DFT results

r2SCAN meta-GGA run on Nb6GaC4 (space group Cmcm) finished: maximum ρλ over the transport axes = 27.6 ×10⁻¹⁶ Ω m²
r2SCAN+SOC run on CdAlSbTe (space group R3m) finished: intrinsic Seebeck coefficient at 900 K with DOS scattering = -680 uV/K
r2SCAN meta-GGA run on Cu2SiO3 (space group Imm2) finished: principal component of the electric field gradient at the copper site = 9.13 ×10²¹ V/m², asymmetry parameter of the electric field gradient at Cu = 0.05, Cu NQCC (absolute value) = 48.6 MHz, highest NQR transition frequency for Cu = 24.3 MHz, principal component of the electric field gradient at the silicon site = 2.43 ×10²¹ V/m², asymmetry parameter of the electric field gradient at Si = 0.75
SevenNet-0 (machine-learned potential) run on Ca4PS2Cl (space group I4/mmm) finished: atomic volume = 24.5 Å3/atom
r2SCAN meta-GGA run on Ti6Nb5Pt (space group Immm) finished: nearest-neighbour Ti–Pt distance = 2.73 Å, nearest-neighbour Ti–Nb distance = 2.76 Å
r2SCAN+rVV10 run on Ba12Pt5As (space group C2/m) (remark: metallic, and in good metals electrons carry most of the heat) finished: B/G = 2.64, longitudinal sound velocity = 2.09 km/s, S-wave velocity VS = 1.05 km/s, average sound speed v_avg = 1.18 km/s, Debye temperature (ΘD) = 98 K, glass limit of κ_lat = 0.18 W/m·K
r2SCAN shifted to the HSE06 gap run on Cu3Sn(PO4)4 (space group Pm) finished: theoretical onset–gap separation (E_onset − E_gap) = 0.10 eV, direct absorption edge (α = 10 μm⁻¹) = 1.55 eV, ideal PCE at 0.5 μm absorber thickness (direct transitions only) = 28.8 %
HSE06 hybrid DFT run on Ti4IrPt (space group P4/mmm) finished: bulk elastic modulus = 192 GPa